First-principles data

| Formula | Symmetry | Theory | Result |
|---|---|---|---|
| La3Ir3Si2 | Pnma | r²SCAN | 3p orbital population per Si atom (occupied states) 2.8; occupied Si 3p band centre relative to EF -3.52 eV |
| In2K3RbBr6 | C2/m | r2SCAN+rVV10 | 5p orbital population per In atom (occupied states) 0.8; 4p orbital population per Br atom (occupied states) 5.6; VBM-referenced center of mass of the occupied Br 4p partial DOS -1.89 eV |
| PaThSbN2 | I4mm | r²SCAN | 6d orbital population per Th atom (occupied states) 1.9; VBM-referenced center of mass of the occupied Th 6d partial DOS -3.75 eV; 5f orbital population per Th atom (occupied states) 0.6; VBM-referenced center of mass of the occupied Th 5f partial DOS -2.67 eV; 6d orbital population per Pa atom (occupied states) 2.1; VBM-referenced center of mass of the occupied Pa 6d partial DOS -4.02 eV |
| Y2CaO4 | Cmcm | r²SCAN | 4d orbital population per Y atom (occupied states) 1.2; VBM-referenced center of mass of the occupied Y 4d partial DOS -1.99 eV; 2p orbital population per O atom (occupied states) 5.0; VBM-referenced center of mass of the occupied O 2p partial DOS -1.40 eV |
| Ti2Co3Ge2 | R3m | r²SCAN | 3d orbital population per Ti atom (occupied states) 2.9; occupied Ti 3d band centre relative to EF -2.33 eV; 3d orbital population per Co atom (occupied states) 8.0; occupied Co 3d band centre relative to EF -2.09 eV; 4s orbital population per Ge atom (occupied states) 1.4; occupied Ge 4s band centre relative to EF -9.66 eV |
| AlIn5Rh6 | Cmmm | r²SCAN | 4d orbital population per Rh atom (occupied states) 8.5; occupied Rh 4d band centre relative to EF -2.76 eV; 5s orbital population per In atom (occupied states) 0.9; occupied In 5s band centre relative to EF -7.25 eV; 5p orbital population per In atom (occupied states) 2.0; occupied In 5p band centre relative to EF -4.42 eV |
| Ag2RuY5 | Pbam | r²SCAN | 4d orbital population per Y atom (occupied states) 2.0; occupied Y 4d band centre relative to EF -1.53 eV; 4d orbital population per Ru atom (occupied states) 7.5; occupied Ru 4d band centre relative to EF -1.96 eV; 4d orbital population per Ag atom (occupied states) 9.7; occupied Ag 4d band centre relative to EF -5.24 eV |
| In5Pt3Sr2 | Cmc21 | r²SCAN | 5d orbital population per Pt atom (occupied states) 9.2; occupied Pt 5d band centre relative to EF -3.13 eV; 5s orbital population per In atom (occupied states) 1.3; occupied In 5s band centre relative to EF -5.57 eV; 5p orbital population per In atom (occupied states) 2.1; occupied In 5p band centre relative to EF -2.94 eV |
| AlNi12Co3 | P4/mmm | r²SCAN | 3d orbital population per Co atom (occupied states) 7.7; occupied Co 3d band centre relative to EF -3.09 eV; 3d orbital population per Ni atom (occupied states) 8.8; occupied Ni 3d band centre relative to EF -2.40 eV; 3p orbital population per Al atom (occupied states) 2.5; occupied Al 3p band centre relative to EF -4.46 eV |
| PuIn2O6 | P42/mnm | r2SCAN+U | 5f orbital population per Pu atom (occupied states) 4.7; VBM-referenced center of mass of the occupied Pu 5f partial DOS -1.79 eV; 2p orbital population per O atom (occupied states) 4.7; VBM-referenced center of mass of the occupied O 2p partial DOS -2.33 eV |
| ZnTa4SiC2 | P-6m2 | r²SCAN | 5d orbital population per Ta atom (occupied states) 4.0; occupied Ta 5d band centre relative to EF -3.50 eV; 3d orbital population per Zn atom (occupied states) 9.9; occupied Zn 3d band centre relative to EF -6.99 eV; 3p orbital population per Si atom (occupied states) 2.9; occupied Si 3p band centre relative to EF -3.61 eV |
| TiV5W4 | P4/mmm | r²SCAN | 3d orbital population per Ti atom (occupied states) 2.9; occupied Ti 3d band centre relative to EF -1.23 eV; 3d orbital population per V atom (occupied states) 3.9; occupied V 3d band centre relative to EF -1.54 eV; 5d orbital population per W atom (occupied states) 5.1; occupied W 5d band centre relative to EF -2.20 eV |
| InHg2CsI4 | P1 | r2SCAN+rVV10 | 5p orbital population per Cs atom (occupied states) 6.0; VBM-referenced center of mass of the occupied Cs 5p partial DOS -7.73 eV; 5d orbital population per Hg atom (occupied states) 10; VBM-referenced center of mass of the occupied Hg 5d partial DOS -4.41 eV; 5s orbital population per In atom (occupied states) 1.1; VBM-referenced center of mass of the occupied In 5s partial DOS -6.03 eV |
| WMgEuSrO6 | F-43m | r²SCAN | 2p orbital population per O atom (occupied states) 5.1; VBM-referenced center of mass of the occupied O 2p partial DOS -5.24 eV |
| Al2Rb2Sb2O7 | P-3m1 | r²SCAN | 4p orbital population per Rb atom (occupied states) 6.0; VBM-referenced center of mass of the occupied Rb 4p partial DOS -8.94 eV; 3p orbital population per Al atom (occupied states) 0.7; VBM-referenced center of mass of the occupied Al 3p partial DOS -2.99 eV; 5s orbital population per Sb atom (occupied states) 1.4; VBM-referenced center of mass of the occupied Sb 5s partial DOS -5.60 eV |
| kyawthuite (BiSbO4) | - | r²SCAN | 5p orbital population per Sb atom (occupied states) 1.1; VBM-referenced center of mass of the occupied Sb 5p partial DOS -4.91 eV; 2p orbital population per O atom (occupied states) 5.0; VBM-referenced center of mass of the occupied O 2p partial DOS -2.78 eV |
| NiCr3V4 | Pmmm | r²SCAN | 3d orbital population per V atom (occupied states) 3.9; occupied V 3d band centre relative to EF -1.73 eV; 3d orbital population per Cr atom (occupied states) 5.2; occupied Cr 3d band centre relative to EF -1.73 eV; 3d orbital population per Ni atom (occupied states) 8.7; occupied Ni 3d band centre relative to EF -2.72 eV |
| ScAgCa2Se4 | P2/m | r²SCAN | 4d orbital population per Ag atom (occupied states) 9.9; VBM-referenced center of mass of the occupied Ag 4d partial DOS -3.10 eV; 3d orbital population per Sc atom (occupied states) 1.6; 4p orbital population per Se atom (occupied states) 5.1; VBM-referenced center of mass of the occupied Se 4p partial DOS -2.70 eV |
| PtIr2Rh6 | C2/m | r²SCAN | 4d orbital population per Rh atom (occupied states) 8.2; occupied Rh 4d band centre relative to EF -3.16 eV; 5d orbital population per Ir atom (occupied states) 7.8; occupied Ir 5d band centre relative to EF -3.83 eV; 5d orbital population per Pt atom (occupied states) 8.8; occupied Pt 5d band centre relative to EF -3.97 eV |
| HfTiZn4 | Pmmm | r²SCAN | 5d orbital population per Hf atom (occupied states) 3.8; occupied Hf 5d band centre relative to EF -2.09 eV; 3d orbital population per Ti atom (occupied states) 3.2; occupied Ti 3d band centre relative to EF -1.35 eV; 3d orbital population per Zn atom (occupied states) 9.9; occupied Zn 3d band centre relative to EF -7.36 eV |
| C15H11CrNO3 | P-1 | r2SCAN+rVV10 | 2p orbital population per N atom (occupied states) 4.1; VBM-referenced center of mass of the occupied N 2p partial DOS -5.98 eV; 1s orbital population per H atom (occupied states) 0.7; VBM-referenced center of mass of the occupied H 1s partial DOS -6.75 eV; 3d orbital population per Cr atom (occupied states) 5.3; VBM-referenced center of mass of the occupied Cr 3d partial DOS -1.40 eV |
| K3V(PO4)2 | P-3m1 | r2SCAN+U | 2p orbital population per O atom (occupied states) 5.1; VBM-referenced center of mass of the occupied O 2p partial DOS -3.80 eV |
| Ga3AuCu12 | P4/mmm | r²SCAN | 3d orbital population per Cu atom (occupied states) 9.8; occupied Cu 3d band centre relative to EF -3.26 eV; 5d orbital population per Au atom (occupied states) 9.7; occupied Au 5d band centre relative to EF -5.23 eV; 4s orbital population per Ga atom (occupied states) 1.4; occupied Ga 4s band centre relative to EF -7.20 eV |
| Ga3SrBa3 | P63/mmc | r²SCAN | 5p orbital population per Ba atom (occupied states) 5.9; occupied Ba 5p band centre relative to EF -14.11 eV; 4s orbital population per Ga atom (occupied states) 1.4; occupied Ga 4s band centre relative to EF -5.71 eV; 4p orbital population per Ga atom (occupied states) 3.0; occupied Ga 4p band centre relative to EF -1.39 eV |